Simulation summary

| Formula | Space group | System | Functional | Result |
|---|---|---|---|---|
| Hf3VIr12 | P4/mmm | - | DFT-r2SCAN | shear modulus of elasticity 181 GPa; E-modulus 454 GPa; Poisson coefficient 0.26; ρ_calc 20.1 g/cm³; incompressibility K 311 GPa; universal elastic anisotropy index 0.49 |
| AgNiPtO4 | Imma | - | DFT-HSE06 | computed E_g (direct) 0.54 eV |
| C8H24Ge2InP | P-1 | - | r2SCAN+rVV10 | m_e* at 14° from the (100) plane normal 0.48 m_0; m_e* (20° from [111]) 0.51 m_0; effective mass of electrons at an angle of 19° to the normal of the ab plane 0.59 m_0 |
| Cd4Te3Se | R3m | holes | HSE06+SOC | maximum power factor per unit relaxation time (PF/τ) at room temperature 3.2 ×10¹⁰ W/(m K² s); maximum power factor per unit relaxation time (PF/τ) at 600 K 11 ×10¹⁰ W/(m K² s); maximum power factor per unit relaxation time (PF/τ) at 900 K 22 ×10¹⁰ W/(m K² s) |
| C19H20O | Cmc2_1 | point defect F_O | DFT-HSE06 | (1+/0) thermodynamic transition level above the valence band edge 0.94 eV; (1+/0) thermodynamic transition level below the conduction band edge 3.44 eV |
| CsBeCrSe3 | Cmcm | - | r2SCAN+rVV10 | computed bandgap 1.13 eV |
| PdGaSi | F-43m | - | DFT-r2SCAN | reflectivity at 450 nm 56 %; reflectivity at 550 nm 44 %; reflectivity at 633 nm 52 %; reflectivity at 650 nm 53 % |
| NaHgCdF6 | Pc | - | DFT-HSE06 | size of the largest magnetic moment inside any mercury atomic sphere 0.34 Bohr magnetons; size of the largest magnetic moment inside any fluorine atomic sphere 0.17 Bohr magnetons |